Computed values

CsYBeSe3 (space group Cmcm, #63) by r2SCAN+rVV10 -> electric field gradient Vzz at Cs -6.41 ×10²¹ V/m², Cs-site field-gradient asymmetry parameter 0.90, magnitude of CQ(Cs) 0.531 MHz, highest-frequency Cs NQR line 0.104 MHz, electric field gradient Vzz at Y 3.28 ×10²¹ V/m², Y-site field-gradient asymmetry parameter 0.34
Ba3Cu2Sn4 (space group C2/m), 119Sn Mössbauer spectrum by DFT (r2SCAN) -> average isomer shift relative to CaSnO3 or SnO2 1.97 mm/s
amorphous Nb2O5-ZrO2 (molar ratio 33.3:66.7) by DFT (r2SCAN) (remark: a learned potential made the glass) -> static dielectric constant ε0 22.4
YRhIrGe2 (space group I-4m2) by DFT (r2SCAN) -> single-crystal elastic constant C11 255 GPa, single-crystal elastic constant C12 120 GPa, single-crystal elastic constant C13 102 GPa, single-crystal elastic constant C33 249 GPa, single-crystal elastic constant C44 75.4 GPa, single-crystal elastic constant C66 109 GPa
Pd3Pt3Ga2 (space group Pmmm, #47) by DFT (r2SCAN) -> electric field gradient Vzz at Ga 0.53 ×10²¹ V/m², Ga-site field-gradient asymmetry parameter 0.68, magnitude of CQ(Ga) 2.20 MHz, highest-frequency Ga NQR line 1.18 MHz
YCu3Ga2 (space group Cmmm, #65) by DFT (r2SCAN) -> bulk modulus 116 GPa
Cu2Al5, (101) film, about 8 Å thick, with Pt for the outermost Cu by DFT (r2SCAN) -> mean density of states in a window of roughly ±0.2 eV centred on EF 0.346 states/eV per atom
Au4Si (space group I-42m, #121), -4.5% [110] uniaxial strain, lateral dimensions fixed by hybrid DFT (HSE06) -> lowest zone-center optical phonon frequency (negative if imaginary) 33.72 cm-1
Mg5Cu4Ag (space group P4/mmm, #123) by DFT (r2SCAN) -> G 39.0 GPa, Young's modulus 99.8 GPa, lateral contraction ratio ν 0.28, D_calc 5.10 g/cm^3, bulk modulus −V(∂P/∂V) 75.7 GPa, A^U 2.3
Co7Pt (space group Fm-3m, #225) by DFT (r2SCAN) -> dip position in the reflection spectrum 500 nm, reflectance at the dip 60 %
SrIr3Zn2 (space group P6/mmm) by DFT (r2SCAN) -> hyperbolic bandwidth 0.00 eV, average interband ε₂ between 800 and 2500 nm 49
CaIn2TiO6 (space group R3, #146) by DFT (r2SCAN) -> static εr 16.9